Simulation summary

compound & symmetry & system & method & remark & result \\
\hline
Ca1 Sb2 Te4 & R-3m, #166 & - & HSE06 hybrid DFT & - & computed band gap 0.88 eV \\
SnGeO4 & I41md & Al on Sn's site & DD-RSH-CAM & further charges may be stable & transition level above valence band (0/-1) 1.79 eV; transition level below conduction band (0/-1) 2.57 eV \\
Ag1 O2 Pb1 & P4/mmm, #123 & - & DFT (PBEsol) & - & lowest optical phonon at the zone centre (negative if imaginary) -119.3 cm⁻¹ \\
Ge2 La6 Se3 Si1 & C2/m, #12 & - & r2SCAN+rVV10 & - & electrons per atom (filled shells, La 5d) 2.0; electrons per atom (filled shells, La 4f) 0.1; band centre from the Fermi level (filled shells, La 4f) -1.33 eV; electrons per atom (filled shells, Ge 4s) 1.4; band centre from the Fermi level (filled shells, Ge 4s) -7.09 eV; electrons per atom (filled shells, Ge 4p) 3.1 \\